Task: estimate the r2SCAN result for Dy3CdO2(BH4)2Br4F (space group P3).
Answer: unit cell volume (21 atoms) 317.5 Å³ and volume per atom 15.12 Å³

Q: What does r2SCAN give for MgGaF3 (space group Pm-3m)?
A: The unit-cell volume (Z = 1) is 63.50 Å³ and the volume per atom is 12.70 Å³.

Task: estimate the SevenNet-0 (machine-learned potential) result for InAlPAs (space group P3m1).
Answer: volume of the conventional unit cell 298.0 Å³, number of formula units Z 3 and volume per atom 24.83 Å³

Task: estimate the MACE-MPA-0+D3(BJ) (machine-learned potential) result for K4PdP2S8 (space group P-1).
Answer: unit cell volume (Z = 1) 382.1 Å³

Q: What does r²SCAN+rVV10 give for AgBrCl (space group C2/m)?
A: The cell volume (Z = 4) is 321.4 Å³.

Q: What does r²SCAN+rVV10 give for CsInP2 (space group P-421m)?
A: The cell volume V (8 atoms) is 249.8 Å³ and the volume per atom is 31.23 Å³.

Task: estimate the SevenNet-0 (machine-learned potential) result for Nb2Ga3Si (space group Fddd).
Answer: cell volume V (Z = 8) 774.1 Å³

Q: What does r2SCAN give for V6C2N (space group P-31m)?
A: The cell volume V (Z = 1) is 95.49 Å³ and the volume per atom is 10.61 Å³.

Task: estimate the r2SCAN result for V2FePt8 (space group C2/m).
Answer: unit cell volume (Z = 2) 323.6 Å³

Task: estimate the PET-OMAD-S (machine-learned potential) result for KO3Br (space group R3m).
Answer: conventional cell volume (hexagonal axes, Z = 3) 252.6 Å³

Q: What does rev-vdW-DF2 give for 2H-tantalum disulfide?
A: The unit cell volume (6 atoms) is 115.0 Å³.

Q: What does PBEsol give for TiNbC2 (space group R-3m)?
A: The unit-cell volume (hexagonal axes, Z = 3) is 125.6 Å³.

Q: What does LAK give for Sr2NCl (space group R-3m)?
A: The conventional cell volume (hexagonal axes, Z = 3) is 281.4 Å³.

Q: What does r²SCANh give for Zn8O2(BO3)3(OH)3 (space group R32)?
A: The volume of the unit cell (hexagonal axes, Z = 3) is 1002 Å³.

Q: What does r²SCAN+SOC give for Sr6SeSTe4 (space group C2/m)?
A: The unit cell volume is 832.5 Å³ and the number of atoms in the cell is 24.

Q: What does Stillinger-Weber (force field) give for Zn6Se2STe3 (space group P31m)?
A: The unit cell volume (12 atoms) is 301.9 Å³.

Q: What does r2SCAN give for Zr2V2FeCo (space group Amm2)?
A: The unit-cell volume is 373.0 Å³, the number of atoms in the cell is 24 and the volume per atom is 15.54 Å³.

Q: What does r2SCAN give for ScN (scandium nitride) (space group Fm-3m)?
A: The volume of the conventional unit cell (8 atoms) is 91.61 Å³.

Q: What does HSE06 give for BaPO3 (space group Fm-3m)?
A: The volume of the unit cell (Z = 8) is 469.4 Å³.

Q: What does SevenNet-l3i5 (machine-learned potential) give for Co3Ga (space group Pm-3m)?
A: The unit cell volume (Z = 1) is 46.42 Å³.

Task: estimate the r²SCAN+rVV10 result for Tl2SnSb2Se6 (space group P-3).
Answer: conventional cell volume 328.5 Å³ and number of formula units Z 1

Task: estimate the SevenNet-0 (machine-learned potential) result for Rb2CaZn2Se4 (space group C2/m).
Answer: volume of the unit cell 524.5 Å³, number of formula units Z 2 and volume per atom 29.14 Å³

Q: What does r2SCAN give for RuCuGa2 (space group P4/mmm)?
A: The cell volume (4 atoms) is 53.22 Å³.

Q: What does r²SCAN+rVV10 give for ZrSiSe (zirconium silicon selenide) (space group P4/nmm)?
A: The volume of the conventional unit cell (Z = 2) is 111.2 Å³ and the volume per atom is 18.53 Å³.

Q: What does r2SCAN give for Mg2SiTe4 (space group I-42m)?
A: The conventional cell volume is 486.2 Å³ and the number of formula units Z is 2.

Task: estimate the PBEsol result for Ag6TaNbS8 (space group P-4m2).
Answer: conventional cell volume 419.5 Å³ and number of atoms in the cell 16

Q: What does r2SCAN give for CaP2N4 (space group Cc)?
A: The unit cell volume (28 atoms) is 326.2 Å³.

Q: What does r²SCAN+rVV10 give for CdBe2Se3 (space group Cmc21)?
A: The cell volume V (24 atoms) is 483.1 Å³.

Q: What does PBE give for La4N2S3 (space group Pnnm)?
A: The unit cell volume (18 atoms) is 433.1 Å³.

Q: What does r2SCAN give for Au2AgNiIn2 (space group P-4m2)?
A: The unit-cell volume is 122.7 Å³ and the number of formula units Z is 1.

Task: estimate the PBEsol result for Sc2Cu6Ge (space group C2/m).
Answer: unit cell volume (18 atoms) 254.9 Å³

Task: estimate the HSEsol result for In5P2Sb3 (space group I-4m2).
Answer: cell volume V 602.5 Å³ and number of formula units Z 2